Crystal & Space group & System & Functional & Remark & Result & experiment \\
\hline
La$_2$NiGaO$_6$ & P2$_1$/c & - & r²SCAN+U & - & average electron effective mass 1.70 m_e & - \\
Cs$_2$VW$_3$O$_{12}$ & R$\bar{3}$m & - & r²SCAN+U & - & net magnetization 0.043 T & - \\
YBi$_2$O$_4$Br & P4/mmm & - & r2SCAN meta-GGA & - & energy offset between the first and second valence bands 0.70 eV & - \\
Ba$_2$YRhO$_6$ & Fm$\bar{3}$m & - & r2SCAN meta-GGA & - & plasma frequency 1.55 eV; root mean square (RMS) electron velocity on the Fermi surface 1.94 ×10⁵ m/s; electrical resistivity times electron MFP 44.0 ×10⁻¹⁶ Ω m²; current spin polarization -100 % & - \\
TiSnO$_4$ & Cmmm & - & DD-RSH-CAM with spin-orbit coupling & - & theoretical DD-RSH-CAM direct–fundamental gap difference E$_g$,dir − E$_g$ 0.00 eV & - \\
CsRbIn$_2$Cl$_6$ & Cm & - & r2SCAN meta-GGA & - & theoretical band-gap energy 3.59 eV & - \\
Sn₂SSeTe₂ & C2/m & neutral sulfur-on-tin antisite (next to 2 Se and 4 Te), 36-atom supercell, elemental reference states & MACE-MPA-0 (machine-learned potential) & - & formation energy 1.65 eV & - \\
BaSi & Cmcm & - & r2SCAN meta-GGA & - & (ρλ)_max (worst transport axis) 148 ×10⁻¹⁶ Ω m² & - \\
YGa4BN6 & P3m1 & - & DFT-LDA & - & average electron effective mass 0.23 m_e & - \\
Ca3Cd2P4 & C2/m & - & MS-PBEl & doubtful: it includes the strain energy of another functional's geometry & E$_f$ -0.77 eV/atom & - \\
TiTa5 & Cmmm & - & r2SCAN meta-GGA & - & EFG tensor eigenvalue V$_{zz}$ for Ti 0.58 ×10²¹ V/m²; EFG asymmetry parameter η at the Ti site 0.66; magnitude of the Ti quadrupole coupling constant 3.48 MHz; highest ν$_{NQR}$(Ti) 0.711 MHz & - \\
CaTiSb$_2$ & R$\bar{3}$m & - & r²SCAN+rVV10 & - & K$_0$ 61 GPa & - \\
Ce$_2$Ru$_3$Ir$_3$B$_4$ & P6/mmm & - & r2SCAN meta-GGA & - & site magnetic moment (max.) 0.63 μ_B; net magnetization 0.10 T; absolute spin polarisation at the Fermi level 59 %; energy of the lowest non-ferromagnetic order relative to the ferromagnetic state 5 meV per magnetic atom & - \\
PtAg$_3$ & Pm$\bar{3}$m & sheared by +3.6% between the [001] and [110] axes & MACE-MPA-0 (machine-learned potential) & - & energy relative to the unstrained structure 3.859 meV atom⁻¹; shear stress τ 1.993 GPa & - \\
Ta$_4$Nb$_3$Mo$_4$ & C2/m & - & r2SCAN meta-GGA & - & plasma frequency 5.80 eV; root mean square (RMS) electron velocity on the Fermi surface 5.05 ×10⁵ m/s; electrical resistivity times electron MFP 8.09 ×10⁻¹⁶ Ω m²; minimum plasma frequency 5.46 eV; maximum plasma frequency 6.30 eV; ρλ along the most favorable axis 7.09 ×10⁻¹⁶ Ω m² & - \\
TiNb4S8 & P63/mmc & (0001) surface, ending in half a plane of Ti over 4 S & r2SCAN meta-GGA & - & workfunction 3.82 eV & - \\
KLu$_2$NbO$_6$ & C2/m & - & DFT (PBEsol) & - & lowest optical-branch frequency at the BZ center (negative for an imaginary mode) 58.02 cm⁻¹; mean electronic dielectric constant ε$_∞$ 4.261; directionally averaged long-wavelength refractive index 2.064 & - \\
Cd$_4$ZnS$_5$ & - & thin film exposing the (010) face, ~10 Å thick ({110} of the parent cubic lattice) & DFT (PBEsol) & - & electron affinity (EA) 4.30 eV & - \\
SrCoZn$_3$ & Pm$\bar{3}$m & - & r2SCAN meta-GGA & - & density of states at the Fermi level 0.48 per eV per atom & - \\
SrCuAsF$_7$ & P$\bar{1}$ & - & r2SCAN meta-GGA & - & theoretical E$_g$^dir 1.46 eV & - \\
PtFe$_{15}$ & Pm$\bar{3}$m & uniaxially strained by +0.5% along [001] & MEAM (force field) & - & energy relative to the unstrained structure 0.147 meV atom⁻¹; stress along the uniaxial loading direction (positive for tension) 0.783 GPa & - \\
SrHBr(001) (P4/nmm)/Si(100) (Fd$\bar{3}$m) stack & - & - & r²SCAN+rVV10 with HSE06 band edges & - & band offset VBM(SrHBr) − VBM(Si) -2.41 eV; band offset CBM(SrHBr) − CBM(Si) 1.25 eV & - \\
Ca2Ir2Ge2B & C2/m & - & r2SCAN meta-GGA & - & stiffness coefficient c$_{11}$ 136 GPa; stiffness coefficient c$_{12}$ 61.5 GPa; stiffness coefficient c$_{13}$ 50.5 GPa; stiffness coefficient c$_{22}$ 203 GPa; stiffness coefficient c$_{23}$ 46.1 GPa; stiffness coefficient c$_{33}$ 159 GPa & - \\
monoclinic Cu$_2$GeS$_3$ & Cc & Cu(2p3/2) photoemission peak & HSE06 hybrid DFT & - & core-level binding energy referenced to the VBM 929.72 eV & - \\
double perovskite Ba$_2$CaTeO$_6$ & - & Eu$_{Ca}$ & r²SCAN with HSE06 band edges & further charges may be stable & no. of unpaired electrons for defect charge +1 6; no. of unpaired electrons for defect charge 0 7; no. of unpaired electrons for defect charge -2 7 & - \\
PuBrCl$_3$ & Cmcm & - & r²SCAN+rVV10 & - & Bader volume averaged over Pu sites 18.7 Å³; Bader volume averaged over Br sites 38.1 Å³; Bader volume averaged over Cl sites 31.2 Å³ & - \\
YRh$_2$(110) (Fd$\bar{3}$m)/YFeO$_3$(100) (Pnma) interface & - & - & r²SCAN+rVV10 & this method failed a lab check: work of separation & work of separation 2.54 J m-2 & - \\
Rb2Cr2GeSe6 & C2/m & - & r²SCAN+rVV10 & - & hull distance 58 meV atom⁻¹; E$_{coh}$ 3.57 eV/atom; density ρ 4.76 g cm⁻³ & - \\
V$_4$Ga$_3$Al$_2$ & C2/m & - & r2SCAN meta-GGA & - & magnetic moment per atom 0.00 μ_B/atom & - \\
NiFe$_2$O$_4$ & Ima2 & - & r²SCAN+U & - & site magnetic moment (max.) 3.99 μ_B; net magnetization 0.32 T; energy of the lowest non-ferromagnetic order relative to the ferromagnetic state -183 meV per magnetic atom & NiFe2O4 (inverse spinel, Fd-3m): ordered moment 4.73 μB (for Fe, octahedral B site, neutron diffraction); NiFe2O4 (trevorite, Fd-3m): saturation magnetisation 0.339 T \\
Y$_6$RhSb$_2$ & P$\bar{6}$2m & - & r²SCAN+rVV10 & - & magnetic moment per atom 0.39 μ_B/atom & - \\
LaRu2GeSi & I4mm & +2.25% biaxial strain in the (001) plane, other dimensions held & PBEsol+DMFT & - & largest local d moment surviving at long times in the paramagnet 0.013 μ_B; maximum instantaneous local moment of a d shell 1.458 μ_B; mass enhancement factor 1.081 & - \\